Calculated properties

| crystal | symmetry | functional | result |
|---|---|---|---|
| Rb₃RhH₆ | Fm3̄m | LAK | volume of the conventional unit cell 667.9 Å³; number of formula units Z 4; volume per atom 16.70 Å³ |
| NiCo₂Ge₂ | P3m1 | DFT (LDA) | unit cell volume 60.78 Å³; number of atoms in the cell 5; volume per atom 12.16 Å³ |
| RbLiPb₂Cl₆ | P4/mmm | DFT (LDA) | conventional cell volume 331.1 Å³; number of formula units Z 1 |
| Rb2Ag17 | Fmmm | r²SCAN+rVV10 | unit cell volume 3748 Å³; number of atoms in the cell 152 |
| WAs | I4₁md | DFT (LDA) | unit cell volume 126.2 Å³; number of atoms in the cell 8 |
| RuIrBe₂ | Fm3̄m | DFT (PBE) | cell volume 173.9 Å³; number of atoms in the cell 16; volume per atom 10.87 Å³ |
| AuCl | Cmme | vdW-DF-cx | unit cell volume 200.2 Å³; number of formula units Z 4; volume per atom 25.02 Å³ |
| LaRu | P6₃/mmc | DFT (r2SCAN) | unit cell volume (4 atoms) 102.0 Å³ |
| NiO₂ | P6₃mc | r²SCAN+rVV10 | cell volume 57.78 Å³; number of atoms in the cell 6 |
| BiTiO₃ | R3̄c | PET-OMat-S (machine-learned potential) | unit-cell volume (hexagonal axes, 30 atoms) 370.2 Å³ |
| Ag₁₄InBi | P4/mmm | DFT (r2SCAN) | unit cell volume 294.1 Å³; number of formula units Z 1 |
| ZrNbFe₃Co | R3m | DFT (PBEsol) | unit cell volume (hexagonal axes) 232.9 Å³; number of atoms in the cell 18 |
| Ba₂Au₅Zn₅ | Amm2 | DFT (r2SCAN) | unit cell volume 507.1 Å³; number of formula units Z 2; volume per atom 21.13 Å³ |
| petedunnite (CaZnSi₂O₆) | C2/c | DFT (PBEsol) | conventional cell volume (40 atoms) 445.0 Å³ |
| cubic Ba2BiTaO6 | Fm-3m | DFT (r2SCAN) | unit-cell volume 637.3 Å³; number of atoms in the cell 40 |
| Au₃InSb₂ | I4/mmm | DFT (r2SCAN) | cell volume (12 atoms) 278.3 Å³ |
| Li₂Zn₂AsP | Cm | DFT (r2SCAN) | volume of the conventional unit cell (24 atoms) 378.5 Å³ |
| WHfSe4 | P1 | r²SCAN+D3(BJ) | unit cell volume 134.1 Å³; number of atoms in the cell 6 |
| Ge₂SiC | P3m1 | DFT (PBE) | unit cell volume 68.04 Å³; number of atoms in the cell 4 |
| WTe₂ | Pnma | DFT (r2SCAN) | unit-cell volume (Z = 4) 334.3 Å³ |
| Al6NP4As | P3m1 | optB86b-vdW | volume of the conventional unit cell (12 atoms) 231.6 Å³ |
| Ba₃Au | Cmcm | DFT (r2SCAN) | cell volume (16 atoms) 786.3 Å³ |
| Co₃Pd | Imm2 | MEAM (force field) | cell volume V 99.07 Å³; number of atoms in the cell 8 |
| InP | R3̄m | GFN1-xTB (tight binding) | unit-cell volume (hexagonal axes) 331.8 Å³; number of formula units Z 6 |
| CuCoNi₂Al₄ | Pmmm | PET-OMat-S (machine-learned potential) | unit cell volume 97.67 Å³; number of atoms in the cell 8 |
| SiSe₂ | P6₃22 | hybrid DFT (HSE06) | volume of the unit cell (12 atoms) 405.0 Å³ |
| Ti₆MoCo₅ | Cmmm | EAM (force field) | cell volume V (Z = 2) 354.0 Å³; volume per atom 14.75 Å³ |
| CdZnSb₄O₈ | P2 | r²SCAN+rVV10 | volume of the conventional unit cell (14 atoms) 219.0 Å³ |
| TiPtGa | P6₃/mmc | BEEF-vdW | cell volume V (6 atoms) 93.89 Å³ |
| Fe₂PtAl₃ | P4/mmm | PET-OMat-S (machine-learned potential) | cell volume V 75.93 Å³; number of formula units Z 1; volume per atom 12.66 Å³ |
| farringtonite Mg₃(PO₄)₂ | P2₁/c | revPBE | conventional cell volume 340.6 Å³; number of atoms in the cell 26; volume per atom 13.10 Å³ |
| LiLa₂TaO₆ | P2₁/c | DFT (r2SCAN) | volume of the conventional unit cell 258.6 Å³; number of atoms in the cell 20 |